With DFT (PBEsol), we obtain for beryllium mercury telluride (BeHg4Te5) (Cm, monoclinic) a unit cell volume of 630.9 Å³ and a number of atoms in the cell of 20. Calculations on Sr2Rh intermetallic (Fm-3m, cubic) with r2SCAN meta-GGA yield a cell volume of 389.0 Å³ and a number of formula units Z of 4. Calculations on Sn2ZnO3 (P4mm) with rev-vdW-DF2 yield a volume of the conventional unit cell (Z = 2) of 210.7 Å³. With SevenNet-l3i5 (machine-learned potential), we obtain for scandium niobium arsenide (ScNbAs) (Fmmm, orthorhombic) a volume of the conventional unit cell of 455.4 Å³ and a number of formula units Z of 8. With WC, we obtain for NaCaLuF6 (P3) a unit cell volume (9 atoms) of 106.9 Å³. Calculations on C2H6Cd (P21/c, monoclinic) with HSE06+D3(BJ) yield a unit cell volume of 189.8 Å³, a number of atoms in the cell of 18 and a volume per atom of 10.55 Å³. With r²SCAN+U, we obtain for nickel chromium fluoride (NiCrF4) (Cmmm, orthorhombic) a conventional cell volume of 146.8 Å³, a number of formula units Z of 2 and a volume per atom of 12.23 Å³. Calculations on molybdenum selenide (Mo9Se11) (P63/m, hexagonal) with r2SCAN meta-GGA yield a volume of the conventional unit cell of 964.8 Å³ and a number of formula units Z of 2. With vdW-DF2, we obtain for marshite (CuI) a unit-cell volume (8 atoms) of 251.3 Å³ and a volume per atom of 31.41 Å³. With SevenNet-0 (machine-learned potential), we obtain for Ag2Au3In (C2) a cell volume of 224.5 Å³ and a number of atoms in the cell of 12. Calculations on hafnium niobium indium carbide (HfNbInC) (P63mc, hexagonal) with r2SCAN meta-GGA yield a unit cell volume (Z = 2) of 132.5 Å³ and a volume per atom of 16.56 Å³. Calculations on fluorite-type NiSi2 with DFT (PBE) yield a cell volume (12 atoms) of 161.3 Å³. With DFT (PBEsol), we obtain for Fe4CoPt3 intermetallic (I4/mmm, tetragonal) a unit cell volume of 205.2 Å³ and a number of atoms in the cell of 16. Calculations on Ti2HfZn3 intermetallic (P4/mmm, tetragonal) with r²SCAN+SOC yield a conventional cell volume (Z = 1) of 96.02 Å³ and a volume per atom of 16.00 Å³. With MACE-MPA-0 (machine-learned potential), we obtain for In3GaP4 (Cm) a unit cell volume (16 atoms) of 404.0 Å³. Calculations on Al4Ga3PAs6 (Cm, monoclinic) with DFT (PBE) yield a volume of the conventional unit cell of 649.8 Å³ and a number of atoms in the cell of 28.